crystal  symmetry  case  theory  remark  result
Ba2Cu2US5  C2/m  at 300 K  r2SCAN meta-GGA  -  upper cut-off frequency enclosing 50% of the integrated spectral thermal conductivity κ(ω) for 100 nm grains 49 cm^-1; upper cut-off frequency enclosing 90% of the integrated spectral thermal conductivity κ(ω) for 100 nm grains 100 cm^-1
ordered Ba0.5Sr0.5Te  R3m  -  r2SCAN meta-GGA  -  harmonic average of the effective mass of holes over crystal directions 0.412 m0
BaIn  Cmcm  -  r2SCAN+SOC  The undoped crystal's own electrons and holes change the coefficient by 10 μV/K or more up to 10²¹ per cm³ at 300 K, up to 10²¹ at 600 K and up to 10²¹ at 900 K, and the second set's often at heavier doping and lower temperature too. Those values, of which some even have their sign reversed, hang on the overlap, and on giving electrons and holes the same relaxation time. r2SCAN can close a real gap. HSE06 gives these bands no gap  ratio of c-axis electrical conductivity to relaxation time at 300 K without doping 92 ×10¹⁸ per Ω m s; ratio of c-axis electrical conductivity to relaxation time at 600 K without doping 96 ×10¹⁸ per Ω m s; ratio of c-axis electrical conductivity to relaxation time at 900 K without doping 100 ×10¹⁸ per Ω m s
ordered CdTe0.75S0.25  Pmm2  Te antisite on the S site, in the growth that favours it most  r2SCAN+rVV10 with HSE06 band edges  Its formation energy is below zero at every Fermi level, so either the crystal takes up this defect in bulk, or a competing phase that would limit it isn't listed  formation energy for EF in the middle of the band gap -0.13 eV
Cd2Si2AsP3  C2  holes  HSE06+SOC  -  maximum PF/τ at 300 K with a Seebeck coefficient of at least 100 μV/K in magnitude 17 ×10¹⁰ W/(m K² s)
Al2(AsO4)(OH)3  C2/m  -  r2SCAN meta-GGA  -  As 4p orbital occupancy per atom 1.2; occupied As 4p band centre relative to the VBM -4.68 eV; O 2p orbital occupancy per atom 5.1; occupied O 2p band centre relative to the VBM -2.53 eV
SrCaCoN2  C2/m  -  r2SCAN meta-GGA  -  principal component of the electric field gradient at the strontium site -8.45 ×10²¹ V/m²; asymmetry parameter η of the Sr EFG tensor 0.58; absolute value of the nuclear quadrupole coupling constant of strontium 62.3 MHz; highest pure quadrupole resonance frequency of strontium 10.1 MHz; principal component of the electric field gradient at the calcium site -4.01 ×10²¹ V/m²; asymmetry parameter η of the Ca EFG tensor 0.41
B11 TiCu  -  -  DFT-LDA  -  N(E) within ~0.2 eV of EF 0.622 states/eV per atom; Fermi velocity averaged over the Fermi surface 3.872 10⁵ m/s
(110)-oriented LiAu4F5 surface  I4  -  r2SCAN+rVV10  perhaps lowered by a distortion  surface energy σ 0.35 J m⁻²
Mg4ZnSeTe4  Cm  +2.25% biaxial strain in the (001) plane  r2SCAN meta-GGA  -  calculated VBM–CBM gap 2.49 eV
Sr2Ir2GaSi  P4mm  -  r2SCAN meta-GGA  -  Drude plasma energy ħΩ_p 3.21 eV; root-mean-square Fermi velocity 4.46 ×10⁵ m/s; product of electrical resistivity ρ and carrier mean free path λ 21.9 ×10⁻¹⁶ Ω m²; lowest Drude plasma frequency 3.15 eV; maximum plasma energy ħω_p 3.33 eV; product of bulk resistivity and mean free path (ρ0λ) along the optimal axis 21.0 ×10⁻¹⁶ Ω m²
NiAs-type CuSn  -  Mössbauer signal from 119Sn nuclei  r2SCAN meta-GGA  -  δ(Sn) relative to CaSnO3 or SnO2 2.10 mm/s; electric quadrupole splitting at the tin nucleus -0.59 mm/s; principal component of the electric field gradient at the tin site 7.11 ×10²¹ V/m²; asymmetry parameter η of the Sn EFG tensor 0.00
F-43m ZnS(110) on I-42d CuAlS2(110), fit 3  -  -  r2SCAN+rVV10  -  ideal work of adhesion 0.30 J m⁻²; shortest interatomic distance across the interface 2.34 Å; interface dipole energy -0.36 eV
Sr2ScPd4Ge3  P-4m2  -  r2SCAN meta-GGA  -  mean net atomic charge of Sr from Bader analysis 1.38 e; mean net atomic charge of Sc from Bader analysis 1.51 e; mean net atomic charge of Pd from Bader analysis -0.87 e; mean net atomic charge of Ge from Bader analysis -0.27 e
Pd2CuAu3In3  P-62m  -  r2SCAN meta-GGA  -  electronic DOS at the Fermi energy 0.27 per eV per atom
Mo2RuSi  Immm  -  r2SCAN meta-GGA  -  Drude plasma energy ħΩ_p 5.74 eV; root-mean-square Fermi velocity 5.86 ×10⁵ m/s; product of electrical resistivity ρ and carrier mean free path λ 9.47 ×10⁻¹⁶ Ω m²; lowest Drude plasma frequency 3.83 eV; maximum plasma energy ħω_p 6.50 eV; product of bulk resistivity and mean free path (ρ0λ) along the optimal axis 7.21 ×10⁻¹⁶ Ω m²
SrAgTeF  P4/nmm  -  r2SCAN meta-GGA  -  Sr–F nearest-neighbor distance 2.53 Å; Ag–Te nearest-neighbor distance 2.90 Å
ferropseudobrookite (FeTi2O5)  -  at 600 K  r2SCAN+U  -  cubic-to-harmonic force ratio in percent at classical thermal displacements 20; four-phonon percentage of the total scattering rate of heat-carrying phonons 16; percentage contribution of tunneling to thermal conductivity 24
Li4Pt3Si  R32  -  HSE06+SOC  -  Seebeck coefficient S (undoped, DOS scattering, 300 K) 10 μV K⁻¹; Seebeck coefficient S (undoped, DOS scattering, 600 K) 21 μV K⁻¹; Seebeck coefficient S (undoped, DOS scattering, 900 K) 27 μV K⁻¹
Ag10InSn  C2/m  -  optB88-vdW  -  N(E) within ~0.4 eV of EF 0.273 states/eV per atom
BaMg2Ge  P4/nmm  -  r2SCAN meta-GGA  -  Mg–Ge nearest-neighbor distance 2.81 Å; Ba–Ge nearest-neighbor distance 3.45 Å
(001)-oriented ordered MgSe0.2S0.8 surface  I4/mmm  MgS termination above MgS, MgS and MgS and, on the other side, MgSe termination above MgS  r2SCAN meta-GGA  -  mean E_surf 0.39 J m⁻²; empty surface state depth below EC 0.15 eV; average isotropic surface stress (positive = tensile) 1.5 N/m
BaV2O5(SeO3)  Pnma  -  r2SCAN meta-GGA  -  principal component of the electric field gradient at the barium site 3.75 ×10²¹ V/m²; asymmetry parameter η of the Ba EFG tensor 0.77; absolute value of the nuclear quadrupole coupling constant of barium 21.4 MHz; highest pure quadrupole resonance frequency of barium 11.7 MHz; principal component of the electric field gradient at the selenium site -36.6 ×10²¹ V/m²; asymmetry parameter η of the Se EFG tensor 0.25
Li2CoCrS4  C2/m  -  r2SCAN meta-GGA  -  calculated VBM–CBM gap 1.10 eV
zinc-blende AlAs  -  diffusion of interstitial vanadium, q=+2, unpaired electrons: 3  HSE06 hybrid DFT  -  3D migration barrier 1.80 eV
MgIrSi  Pnma  -  r2SCAN meta-GGA  metallic, and in good metals electrons carry most of the heat  bulk-to-shear modulus ratio 2.31; compressional wave velocity 5.35 km s⁻¹; transverse sound velocity 2.80 km s⁻¹; average acoustic velocity 3.14 km s⁻¹; Debye temperature (ΘD) 376 K; κL,min 0.99 W/(m·K)
KLiBi2F8  P-1  -  HSE06 hybrid DFT  -  calculated VBM–CBM gap 5.43 eV
greenockite (CdS)  -  S antisite on the Cd site  HSE06 hybrid DFT  further charges may be stable  charge-state transition level (2+/+) referenced to the VBM 0.36 eV; charge-state transition level (2+/+) under the CBM 1.87 eV; charge-state transition level (+/0) referenced to the VBM 0.71 eV; charge-state transition level (+/0) under the CBM 1.52 eV; charge-state transition level (0/2-) referenced to the VBM 1.96 eV; charge-state transition level (0/2-) under the CBM 0.27 eV
(100)-oriented MgMo2O7 surface  P21/c  O termination above O and Mo, from the bulk band edges  HSE06 hybrid DFT  -  surface ionization potential 10.43 eV
Ti3GaC  Cmcm  -  r2SCAN meta-GGA  -  L* value 75; a* value -2; b* value 3; chroma (C*ab) 4
PbGe2Br6  C2/m  -  r2SCAN meta-GGA  doubtful: the cells may differ in a second way, such as a distortion that only some of them made, so their differences needn't come from the stated change  harmonic average of the effective mass of holes over crystal directions 4.712 m0
MgInGa6  P4/mmm  -  r2SCAN meta-GGA  -  reflectance at 450 nm 91 %; reflectance at 550 nm 91 %; reflectance at 633 nm 91 %; reflectance at 650 nm 91 %